Simulation summary

We ran r2SCAN+rVV10 on IrSnTeSe$_6$ in P$\bar{3}$1c and found that its volume of the conventional unit cell (Z = 2) is 448.0 Å³ and its volume per atom is 24.89 Å³.
We ran r2SCAN+rVV10 on Sr$_3$NAt$_3$ in C2/m and found that its cell volume is 1051 Å³ and its number of atoms in the cell is 28.
We ran revPBE on Cd$_2$SSe in Pmn2$_1$ and found that its unit cell volume is 231.0 Å³ and its number of atoms in the cell is 8.
We ran r²SCAN on Nb$_2$TiZr$_3$Sb$_2$ in I4mm and found that its unit-cell volume is 326.7 Å³, its number of atoms in the cell is 16 and its volume per atom is 20.42 Å³.
When CdAl2Se4 in Fd-3m is calculated with PET-OMAD-S (machine-learned potential), the unit-cell volume is 1265 Å³, the number of formula units Z is 8 and the volume per atom is 22.58 Å³.
When Ti$_2$ZrN$_3$ in R32 is calculated with MACE-MPA-0 (machine-learned potential), the volume of the conventional unit cell (hexagonal axes) is 374.4 Å³, the number of formula units Z is 6 and the volume per atom is 10.40 Å³.
We ran r2SCAN+SOC on Zr$_6$C$_2$O in P$\bar{3}$1m and found that its volume of the conventional unit cell (Z = 1) is 151.9 Å³.
We ran HSE on SrGeS$_3$ in Pm$\bar{3}$m and found that its unit-cell volume (Z = 1) is 108.3 Å³ and its volume per atom is 21.65 Å³.